Calculated properties

[r2SCAN+rVV10 with HSE06 band edges] GaSe/Sb₂Te₃ heterobilayer: electron barrier from the lower sheet into the upper = 1.082 eV
[r2SCAN+rVV10 with HSE06 band edges] WTeS/MoSe₂ heterobilayer: electron barrier from the lower sheet into the upper = -0.535 eV
[r2SCAN+rVV10 with HSE06 band edges] SnSe₂/ZrNI heterobilayer: electron barrier from the lower sheet into the upper = -0.840 eV
[r2SCAN+rVV10 with HSE06 band edges] SnSe2 on HgI2: electron barrier from the lower sheet into the upper = -1.14 eV
[r2SCAN+rVV10 with HSE06 band edges] PtSeS/WSeS heterobilayer: electron barrier from the lower sheet into the upper = -0.572 eV
[r2SCAN+rVV10 with HSE06 band edges] BiClTe/WSi₂N₄ heterobilayer: electron barrier from the lower sheet into the upper = -1.44 eV